| Crystal | Symmetry | Method | Result |
|---|---|---|---|
| InRhVO6 | P21 | DFT-r2SCAN | unit cell volume 438.1 Å³; number of formula units Z 4 |
| CaPdIn6 | P4/mmm | PET-OMat-S (machine-learned potential) | unit cell volume (Z = 1) 210.9 Å³ |
| La2AsN | R-3m | DFT-PBEsol | unit cell volume (hexagonal axes, Z = 3) 273.5 Å³; volume per atom 22.79 Å³ |
| ordered Cd0.25Zn0.75S0.75Se0.25 | R3m | SevenNet-0 (machine-learned potential) | unit cell volume (hexagonal axes, 24 atoms) 539.1 Å³ |